Calculated properties

Cs4RbCuSb2 (No. 166) by r²SCAN+rVV10 shifted to the HSE06 gap → refractive index in the long-wavelength limit 2.57, electronic contribution to the dielectric constant 6.61, refractive index at 589 nm 3.70, long-wavelength birefringence 0.267, birefringence at a wavelength of 589 nm 1.062, energy at which direct absorption first reaches 1 per micrometre 1.93 eV
Cs6K3GaSb4 (No. 194) by r²SCAN+rVV10 shifted to the HSE06 gap → refractive index in the long-wavelength limit 2.58, electronic contribution to the dielectric constant 6.63, refractive index at 589 nm 3.19, long-wavelength birefringence 0.369, birefringence at a wavelength of 589 nm 0.747, energy at which direct absorption first reaches 1 per micrometre 1.71 eV
LiBaAlF6 (No. 14) by r²SCAN shifted to the HSE06 gap → refractive index in the long-wavelength limit 1.44, electronic contribution to the dielectric constant 2.09, refractive index at 589 nm 1.45, long-wavelength birefringence 0.010, birefringence at a wavelength of 589 nm 0.010, Abbe number (νd) 110
NaCu2AcF8 (I422) by r²SCAN shifted to the HSE06 gap → refractive index in the long-wavelength limit 1.49, electronic contribution to the dielectric constant 2.21, refractive index at 589 nm 1.50, long-wavelength birefringence 0.023, birefringence at a wavelength of 589 nm 0.024, Abbe number (νd) 83
hcp krypton (No. 194) by r²SCAN+rVV10 shifted to the HSE06 gap → refractive index in the long-wavelength limit 1.44, electronic contribution to the dielectric constant 2.08, refractive index at 589 nm 1.45, long-wavelength birefringence 0.000, birefringence at a wavelength of 589 nm 0.000, Abbe number (νd) 75; vs experiment: Kr (solid, Fm-3m): refractive index 1.346 (at 546.1 nm, solid at the triple point), electronic permittivity 1.88 (low-frequency optical dielectric constant of bulk solid)
Na3ErSc2Se6 (No. 12) by r²SCAN shifted to the HSE06 gap → refractive index in the long-wavelength limit 2.43, electronic contribution to the dielectric constant 5.90, refractive index at 589 nm 2.63, long-wavelength birefringence 0.174, birefringence at a wavelength of 589 nm 0.258, energy at which direct absorption first reaches 1 per micrometre 3.10 eV
CaZrGeO5 (C2/c) by r²SCAN shifted to the HSE06 gap → refractive index in the long-wavelength limit 1.84, electronic contribution to the dielectric constant 3.40, refractive index at 589 nm 1.87, long-wavelength birefringence 0.061, birefringence at a wavelength of 589 nm 0.068, Abbe number (νd) 44
La2(CN2)NBr (Cmmm) by r²SCAN shifted to the HSE06 gap → refractive index in the long-wavelength limit 2.20, electronic contribution to the dielectric constant 4.82, refractive index at 589 nm 2.28, long-wavelength birefringence 0.120, birefringence at a wavelength of 589 nm 0.126, Abbe number (νd) 19
Rb3As5O9 (P31m) by r²SCAN shifted to the HSE06 gap → refractive index in the long-wavelength limit 1.74, electronic contribution to the dielectric constant 3.01, refractive index at 589 nm 1.77, long-wavelength birefringence 0.034, birefringence at a wavelength of 589 nm 0.045, Abbe number (νd) 28
Ba5(PO4)3Cl (P63/m) by r²SCAN shifted to the HSE06 gap → refractive index in the long-wavelength limit 1.71, electronic contribution to the dielectric constant 2.91, refractive index at 589 nm 1.72, long-wavelength birefringence 0.004, birefringence at a wavelength of 589 nm 0.005, Abbe number (νd) 64; vs experiment: refractive index 1.699 (at 589 nm, along c)
La2S3 (Pnma) by r²SCAN+rVV10 shifted to the HSE06 gap → refractive index in the long-wavelength limit 2.61, electronic contribution to the dielectric constant 6.80, refractive index at 589 nm 2.87, long-wavelength birefringence 0.031, birefringence at a wavelength of 589 nm 0.057, energy at which direct absorption first reaches 1 per micrometre 2.22 eV; vs experiment: La2S3 (phase not stated): refractive index 2.85 (at 589 nm, only one index listed); La2S3 (γ, Th3P4-defect structure, I-43d): electronic permittivity 7
BaPu(AsO4)2 (No. 12) by r²SCAN shifted to the HSE06 gap → refractive index in the long-wavelength limit 1.74, electronic contribution to the dielectric constant 3.04, refractive index at 589 nm 1.77, long-wavelength birefringence 0.070, birefringence at a wavelength of 589 nm 0.075, Abbe number (νd) 42
Zn2SeS (R3m) by r²SCAN shifted to the HSE06 gap → refractive index in the long-wavelength limit 2.38, electronic contribution to the dielectric constant 5.65, refractive index at 589 nm 2.50, long-wavelength birefringence 0.002, birefringence at a wavelength of 589 nm 0.001, energy at which direct absorption first reaches 1 per micrometre 2.69 eV
K4P2S6 (No. 14) by r²SCAN+rVV10 shifted to the HSE06 gap → refractive index in the long-wavelength limit 1.97, electronic contribution to the dielectric constant 3.87, refractive index at 589 nm 2.03, long-wavelength birefringence 0.068, birefringence at a wavelength of 589 nm 0.073, Abbe number (νd) 21
Nd2Co(SO4)2(TeO3)2 (No. 2) by r²SCAN+U shifted to the HSE06 gap → refractive index in the long-wavelength limit 1.81, electronic contribution to the dielectric constant 3.27, refractive index at 589 nm 1.83, long-wavelength birefringence 0.083, birefringence at a wavelength of 589 nm 0.092, Abbe number (νd) 42
iron aluminate (No. 141) by r²SCAN+U shifted to the HSE06 gap → refractive index in the long-wavelength limit 1.78, electronic contribution to the dielectric constant 3.17, refractive index at 589 nm 1.80, long-wavelength birefringence 0.013, birefringence at a wavelength of 589 nm 0.015, Abbe number (νd) 52; vs experiment: FeAl2O4 (spinel, Fd-3m): refractive index 1.83 (at 589 nm)
SrTb2S4 (No. 62) by r²SCAN shifted to the HSE06 gap → refractive index in the long-wavelength limit 2.34, electronic contribution to the dielectric constant 5.49, refractive index at 589 nm 2.47, long-wavelength birefringence 0.053, birefringence at a wavelength of 589 nm 0.066, energy at which direct absorption first reaches 1 per micrometre 3.39 eV
vanadium-gallium (No. 225) by r²SCAN shifted to the HSE06 gap → refractive index in the long-wavelength limit 6.24, electronic contribution to the dielectric constant 39.0, refractive index at 589 nm 4.47, energy at which direct absorption first reaches 1 per micrometre 0.79 eV, theoretical absorption onset relative to the band gap 0.00 eV, energy at which direct absorption first reaches 10 per micrometre 0.83 eV
CaPdO3 (No. 62) by r²SCAN shifted to the HSE06 gap → refractive index in the long-wavelength limit 3.20, electronic contribution to the dielectric constant 10.3, refractive index at 589 nm 4.42, long-wavelength birefringence 0.157, birefringence at a wavelength of 589 nm 0.258, energy at which direct absorption first reaches 1 per micrometre 1.84 eV
ruthenium disulfide (No. 58) by r²SCAN shifted to the HSE06 gap → refractive index in the long-wavelength limit 3.59, electronic contribution to the dielectric constant 12.9, refractive index at 589 nm 4.13, long-wavelength birefringence 0.192, birefringence at a wavelength of 589 nm 0.362, energy at which direct absorption first reaches 1 per micrometre 2.32 eV
Na2Ag2USe4 (No. 12) by r²SCAN shifted to the HSE06 gap → refractive index in the long-wavelength limit 2.42, electronic contribution to the dielectric constant 5.86, refractive index at 589 nm 2.64, long-wavelength birefringence 0.175, birefringence at a wavelength of 589 nm 0.299, energy at which direct absorption first reaches 1 per micrometre 2.31 eV
K2SmBiSe4 (No. 10) by r²SCAN+rVV10 shifted to the HSE06 gap → refractive index in the long-wavelength limit 2.61, electronic contribution to the dielectric constant 6.80, refractive index at 589 nm 2.89, long-wavelength birefringence 0.235, birefringence at a wavelength of 589 nm 0.373, energy at which direct absorption first reaches 1 per micrometre 2.73 eV
Ba2CeZnS5 (No. 36) by r²SCAN+rVV10 shifted to the HSE06 gap → refractive index in the long-wavelength limit 2.36, electronic contribution to the dielectric constant 5.59, refractive index at 589 nm 2.58, long-wavelength birefringence 0.129, birefringence at a wavelength of 589 nm 0.198, energy at which direct absorption first reaches 1 per micrometre 2.33 eV
Rb2Ti(PO4)2 (No. 147) by r²SCAN shifted to the HSE06 gap → refractive index in the long-wavelength limit 1.69, electronic contribution to the dielectric constant 2.87, refractive index at 589 nm 1.73, long-wavelength birefringence 0.025, birefringence at a wavelength of 589 nm 0.029, Abbe number (νd) 26
C22H18 (No. 2) by r²SCAN+rVV10 shifted to the HSE06 gap → refractive index in the long-wavelength limit 1.80, electronic contribution to the dielectric constant 3.23, refractive index at 589 nm 1.83, long-wavelength birefringence 0.209, birefringence at a wavelength of 589 nm 0.245, Abbe number (νd) 30
InCr3Te3 (No. 176) by r²SCAN shifted to the HSE06 gap → refractive index in the long-wavelength limit 3.64, electronic contribution to the dielectric constant 13.3, refractive index at 589 nm 3.47, long-wavelength birefringence 0.170, birefringence at a wavelength of 589 nm 0.019, energy at which direct absorption first reaches 1 per micrometre 1.10 eV
TlBr4 (C2/m) by r²SCAN+rVV10 shifted to the HSE06 gap → refractive index in the long-wavelength limit 2.03, electronic contribution to the dielectric constant 4.12, refractive index at 589 nm 2.22, long-wavelength birefringence 0.154, birefringence at a wavelength of 589 nm 0.266, energy at which direct absorption first reaches 1 per micrometre 2.41 eV
SrInP (No. 156) by r²SCAN+rVV10 shifted to the HSE06 gap → refractive index in the long-wavelength limit 3.30, electronic contribution to the dielectric constant 10.9, refractive index at 589 nm 4.24, long-wavelength birefringence 0.012, birefringence at a wavelength of 589 nm 0.057, energy at which direct absorption first reaches 1 per micrometre 1.20 eV
YAgF4 (P4/mmm) by r²SCAN shifted to the HSE06 gap → refractive index in the long-wavelength limit 1.58, electronic contribution to the dielectric constant 2.48, refractive index at 589 nm 1.59, long-wavelength birefringence 0.003, birefringence at a wavelength of 589 nm 0.002, Abbe number (νd) 74
Sr2YbSbBr3 (No. 123) by r²SCAN+rVV10 shifted to the HSE06 gap → refractive index in the long-wavelength limit 2.12, electronic contribution to the dielectric constant 4.50, refractive index at 589 nm 2.54, long-wavelength birefringence 0.137, birefringence at a wavelength of 589 nm 0.383, energy at which direct absorption first reaches 1 per micrometre 2.00 eV
AgBiP2S6 (No. 2) by r²SCAN shifted to the HSE06 gap + SOC → refractive index in the long-wavelength limit 2.84, electronic contribution to the dielectric constant 8.09, refractive index at 589 nm 3.32, long-wavelength birefringence 0.177, birefringence at a wavelength of 589 nm 0.226, energy at which direct absorption first reaches 1 per micrometre 1.93 eV
ordered PbSe0.2S0.8 (No. 139) by r²SCAN+rVV10 shifted to the HSE06 gap → refractive index in the long-wavelength limit 3.80, electronic contribution to the dielectric constant 14.4, refractive index at 589 nm 4.68, long-wavelength birefringence 0.021, birefringence at a wavelength of 589 nm 0.013, energy at which direct absorption first reaches 1 per micrometre 0.94 eV